| Crystal | Symmetry | Method | Result |
|---|---|---|---|
| monoclinic AuFe2I8Tl | C2/m | r2SCAN+U+rVV10 | magnitude of the Fe spin magnetic moment with spin-orbit coupling 3.73 Bohr magnetons |
| tetragonal AmF8Na3 | I4/mmm | r2SCAN | magnitude of the Am spin magnetic moment with spin-orbit coupling 3.56 Bohr magnetons; spin contribution to the total magnetic moment with SOC 3.82 μB per formula unit |
| Yb2(CN2)3 | R-3c | r2SCAN | magnitude of the Yb spin magnetic moment with spin-orbit coupling 0.78 Bohr magnetons; spin contribution to the total magnetic moment with SOC 1.82 μB per formula unit |
| CsZnZrTe3 | P21/m | r2SCAN+rVV10 | magnitude of the Zr spin magnetic moment with spin-orbit coupling 0.57 Bohr magnetons |
| monoclinic Ac2CdMnO6 | C2/m | r2SCAN+U | magnitude of the Mn spin magnetic moment with spin-orbit coupling 2.64 Bohr magnetons |
| orthorhombic NbNpO6Rb | Imma | r2SCAN | magnitude of the Np spin magnetic moment with spin-orbit coupling 0.94 Bohr magnetons |
| Tl2La2PaS6 | C2/m | r2SCAN+rVV10 | magnitude of the Pa spin magnetic moment with spin-orbit coupling 0.80 Bohr magnetons; spin contribution to the total magnetic moment with SOC 0.93 μB per formula unit |
| monoclinic Ca4N4Np | C2/m | r2SCAN | magnitude of the Np spin magnetic moment with spin-orbit coupling 1.47 Bohr magnetons |
| CaEu2I6 | P-31m | r2SCAN+rVV10 | magnitude of the Eu spin magnetic moment with spin-orbit coupling 6.91 Bohr magnetons; spin contribution to the total magnetic moment with SOC 13.96 μB per formula unit |
| monoclinic Ba4CuO12Re2 | C2/m | r2SCAN | magnitude of the Cu spin magnetic moment with spin-orbit coupling 0.69 Bohr magnetons; spin contribution to the total magnetic moment with SOC 1.00 μB per formula unit |
| monoclinic Fe2RaSe3 | Pm | r2SCAN+rVV10 | magnitude of the Fe spin magnetic moment with spin-orbit coupling 3.19 Bohr magnetons |
| rhombohedral Li2O6PuSc | R3 | r2SCAN+U | magnitude of the Pu spin magnetic moment with spin-orbit coupling 1.14 Bohr magnetons |
| trigonal AtCuO6Sr | P312 | r2SCAN | magnitude of the Cu spin magnetic moment with spin-orbit coupling 1.01 Bohr magnetons; magnitude of the O spin magnetic moment with spin-orbit coupling 0.15 Bohr magnetons |
| monoclinic FeSb2Se4 | C2/m | r2SCAN+rVV10 | magnitude of the Fe spin magnetic moment with spin-orbit coupling 3.38 Bohr magnetons |
| triclinic CmPSe4 | P-1 | r2SCAN+rVV10 | size of the spin moment μS per curium atom with spin-orbit interaction included 6.60 Bohr magnetons |
| trigonal CoNb2O9Ra3 | P-3m1 | r2SCAN+U | magnitude of the Co spin magnetic moment with spin-orbit coupling 2.67 Bohr magnetons |
| monoclinic CuF8Tl2 | C2/m | r2SCAN | magnitude of the Cu spin magnetic moment with spin-orbit coupling 0.76 Bohr magnetons |
| Ti6SiTe2 | P-62m | r2SCAN | magnitude of the Ti spin magnetic moment with spin-orbit coupling 0.31 Bohr magnetons; spin contribution to the total magnetic moment with SOC 2.48 μB per formula unit |
| tetragonal AlCoPt6 | P4/mmm | r2SCAN | magnitude of the Co spin magnetic moment with spin-orbit coupling 2.41 Bohr magnetons; spin contribution to the total magnetic moment with SOC 3.72 μB per formula unit |
| tetragonal Bi2CrZr4 | I4/mcm | r2SCAN | magnitude of the Zr spin magnetic moment with spin-orbit coupling 0.28 Bohr magnetons; magnitude of the Cr spin magnetic moment with spin-orbit coupling 1.88 Bohr magnetons; spin contribution to the total magnetic moment with SOC 0.06 μB per formula unit |
| BaNpVO6 | P312 | r2SCAN+U | magnitude of the Np spin magnetic moment with spin-orbit coupling 1.10 Bohr magnetons; magnitude of the V spin magnetic moment with spin-orbit coupling 0.75 Bohr magnetons; spin contribution to the total magnetic moment with SOC 1.93 μB per formula unit |
| trigonal O6SbTiYb | P312 | r2SCAN | magnitude of the Yb spin magnetic moment with spin-orbit coupling 0.86 Bohr magnetons; spin contribution to the total magnetic moment with SOC 0.91 μB per formula unit |
| monoclinic La2Li3PaSe6 | C2/m | r2SCAN+rVV10 | magnitude of the Pa spin magnetic moment with spin-orbit coupling 0.97 Bohr magnetons |
| orthorhombic Ba2CuS5Te | Cmc2_1 | r2SCAN+rVV10 | magnitude of the Cu spin magnetic moment with spin-orbit coupling 0.24 Bohr magnetons |
| monoclinic La2O6PuRb3 | C2/m | r2SCAN+U | magnitude of the Pu spin magnetic moment with spin-orbit coupling 4.26 Bohr magnetons |
| Rb2Hg3ZnF12 | R-3m | r2SCAN | magnitude of the Hg spin magnetic moment with spin-orbit coupling 0.15 Bohr magnetons |
| tetragonal AuRh2V2 | P4/mbm | r2SCAN | magnitude of the V spin magnetic moment with spin-orbit coupling 0.94 Bohr magnetons |
| tetragonal La2Pt3RhSi4 | P-4m2 | r2SCAN | magnitude of the Rh spin magnetic moment with spin-orbit coupling 0.18 Bohr magnetons; spin contribution to the total magnetic moment with SOC 0.28 μB per formula unit |
| orthorhombic FeGa2Pt5 | Cmmm | r2SCAN | magnitude of the Fe spin magnetic moment with spin-orbit coupling 3.33 Bohr magnetons |
| TlPu2F8 | C2/m | r2SCAN | magnitude of the Pu spin magnetic moment with spin-orbit coupling 3.86 Bohr magnetons; spin contribution to the total magnetic moment with SOC 8.68 μB per formula unit |
| monoclinic Np2Rb3Se6Tl | C2/m | r2SCAN+rVV10 | magnitude of the Np spin magnetic moment with spin-orbit coupling 2.84 Bohr magnetons |
| NaNp2F8 | P-1 | r2SCAN | magnitude of the Np spin magnetic moment with spin-orbit coupling 2.92 Bohr magnetons; spin contribution to the total magnetic moment with SOC 6.74 μB per formula unit |